Computed values

Task: estimate the DFT-r2SCAN result for intermetallic HfZnGa in No. 194.
Answer: energy above the ground-state hull 17 meV per atom, E_coh per atom 4.00 eV atom⁻¹, D(EF) 0.31 per eV per atom, γ_bare 2.22 mJ/(mol K²), density 10.48 g/cm³ and spin-orbit-corrected formation energy per atom -0.440 eV atom⁻¹

Q: What does DFT-r2SCAN give for intermetallic LaPdAu in No. 189?
A: The energy above the ground-state hull is 0.0 meV per atom, the E_coh per atom is 4.71 eV atom⁻¹, the D(EF) is 0.46 per eV per atom, the γ_bare is 3.27 mJ/(mol K²), the density is 10.87 g/cm³ and the spin-orbit-corrected formation energy per atom is -0.899 eV atom⁻¹.

Task: estimate the r2SCAN+rVV10 result for SrPdSnSb in Cmcm.
Answer: energy above the ground-state hull 58 meV per atom, E_coh per atom 3.95 eV atom⁻¹, D(EF) 0.45 per eV per atom, γ_bare 4.20 mJ/(mol K²), density 6.92 g/cm³ and spin-orbit-corrected formation energy per atom -0.788 eV atom⁻¹

Task: estimate the DFT-r2SCAN result for IrCu6Zn10 in P-31m.
Answer: energy above the ground-state hull 102 meV per atom, E_coh per atom 2.72 eV atom⁻¹, D(EF) 0.31 per eV per atom, γ_bare 12.2 mJ/(mol K²), density 9.11 g/cm³ and spin-orbit-corrected formation energy per atom -0.056 eV atom⁻¹

Q: What does DFT-r2SCAN give for U2Np3TaN6 (uranium neptunium tantalum nitride) in No. 12?
A: The energy above the ground-state hull is 16 meV per atom, the E_coh per atom is 6.58 eV atom⁻¹, the D(EF) is 0.51 per eV per atom, the γ_bare is 14.3 mJ/(mol K²), the density is 14.48 g/cm³ and the spin-orbit-corrected formation energy per atom is -1.541 eV atom⁻¹.

Q: What does r2SCAN+rVV10 give for glassy Ge41Te31As20Sn8 (remark: a learned potential made the glass)?
A: The lattice vibrational entropy at 300 K is 5.11 k_B per atom and the ZPVE is 23.9 meV per atom.

Task: estimate the r2SCAN, quasi-harmonic to first order, at constant pressure, with the electrons' part, if any result for Ra4Re6O19 (radium rhenium oxide) in No. 197.
Answer: CP (r²SCAN, T = 300 K) 568 J/(mol K)

Q: What does DFT-r2SCAN give for Y3AlVS7 in P63?
A: The vibrational entropy at 50 K is 24 J/(mol K), the vibrational entropy at 100 K is 92 J/(mol K), the vibrational entropy at 200 K is 228 J/(mol K), the vibrational entropy at 298 K is 329 J/(mol K), the vibrational entropy at 600 K is 526 J/(mol K) and the vibrational entropy at 1000 K is 676 J/(mol K).